First-principles data

1. trigonal RbTh2P3 (P-3m1, trigonal): r2SCAN+rVV10 unit cell volume 177.0 Å³, number of atoms in the cell 6, volume per atom 29.50 Å³
2. tetragonal LaY2N3 (P4/nmm, tetragonal): r²SCAN unit cell volume 193.2 Å³, number of atoms in the cell 12, volume per atom 16.10 Å³
3. orthorhombic LiGe (Cmcm, orthorhombic): r²SCAN unit cell volume 146.1 Å³, number of formula units Z 4
4. orthorhombic BaIn2S2Se2 (Cccm, orthorhombic): MACE-MPA-0 (machine-learned potential) unit cell volume (Z = 4) 871.3 Å³, volume per atom 31.12 Å³
5. rhombohedral LiMgFeF6 (R3, rhombohedral): r2SCAN+U unit cell volume (hexagonal axes) 303.5 Å³, number of atoms in the cell 27
6. cubic Mn5O8 (F-43m, cubic): GGA-PBE unit cell volume (52 atoms) 553.3 Å³
7. orthorhombic Nb6Cu3Ag (Amm2, orthorhombic): r2SCAN+D3(BJ)-ATM unit cell volume 320.5 Å³, number of formula units Z 2, volume per atom 16.02 Å³
8. orthorhombic In4Te3S (Fmm2, orthorhombic): HISS unit cell volume 1007 Å³, number of formula units Z 4
9. W2Ru (P-3m1): GGA-PBE unit cell volume (Z = 1) 46.64 Å³, volume per atom 15.55 Å³
10. hexagonal NaLa2(CO3)3F (P-6m2, hexagonal): r2SCAN+rVV10 unit cell volume 192.5 Å³, number of formula units Z 1, volume per atom 12.03 Å³
11. cubic CsOs2O6 (Fd-3m, cubic): revPBE unit cell volume 1094 Å³, number of atoms in the cell 72
12. tetragonal ScHfSb (P4/nmm, tetragonal): r²SCAN unit cell volume (6 atoms) 136.9 Å³